Calculated properties

Task: estimate the r2SCAN+U result for BaMn(CO3)2 in #148.
Answer: cell volume (hexagonal axes) 389.4 Å³, number of atoms in the cell 30 and volume per atom 12.98 Å³

Q: What does r²SCAN give for Ba2ZrTaO6 in #123?
A: The conventional cell volume is 142.9 Å³ and the number of atoms in the cell is 10.

Q: What does MS-B86bl give for CaCu2As2 in #164?
A: The cell volume is 96.99 Å³ and the number of formula units Z is 1.

Task: estimate the r²SCAN result for ScSbSe in #129.
Answer: unit cell volume (6 atoms) 138.8 Å³ and volume per atom 23.13 Å³

Task: estimate the r²SCAN result for K2SnAs2O6 in #164.
Answer: volume of the unit cell 172.3 Å³ and number of atoms in the cell 11

Task: estimate the PBE result for LiBeH2(BH4) in P1.
Answer: cell volume 111.2 Å³ and number of atoms in the cell 9

Task: estimate the r²SCAN result for α-NaFeO2-type SrHfN2.
Answer: unit cell volume (hexagonal axes, 12 atoms) 171.2 Å³

Task: estimate the r2SCAN+U result for K2Ni2F9 in #164.
Answer: cell volume 179.7 Å³, number of formula units Z 1 and volume per atom 13.82 Å³

Task: estimate the PET-OMat-S (machine-learned potential) result for LiS in #216.
Answer: unit cell volume (8 atoms) 169.2 Å³

Q: What does PBE give for Li2Al2Si3GeO12 in P1?
A: The conventional cell volume (20 atoms) is 206.2 Å³.

Task: estimate the r²SCAN result for SmCoSi in P4/nmm.
Answer: conventional cell volume (6 atoms) 110.2 Å³ and volume per atom 18.36 Å³

Q: What does MACE-MPA-0 (machine-learned potential) give for TaNbNi in #65?
A: The volume of the conventional unit cell (12 atoms) is 188.6 Å³ and the volume per atom is 15.72 Å³.

Q: What does r2SCAN+rVV10 give for Ta2Mo2C3 in #160?
A: The volume of the conventional unit cell (hexagonal axes, Z = 3) is 244.8 Å³.

Task: estimate the optB88-vdW result for IBr in Cmcm (remark: doubtful: it relaxed to a cell whose proportions differ from the given one's by over 8%).
Answer: cell volume V (8 atoms) 305.2 Å³ and volume per atom 38.15 Å³

Task: estimate the r2SCAN+rVV10 result for In2SnBi2 in #12.
Answer: unit cell volume 582.4 Å³ and number of atoms in the cell 20

Task: estimate the r2SCAN+rVV10 result for Sr8H8I5Br3 in #6.
Answer: unit cell volume (Z = 1) 577.2 Å³ and volume per atom 24.05 Å³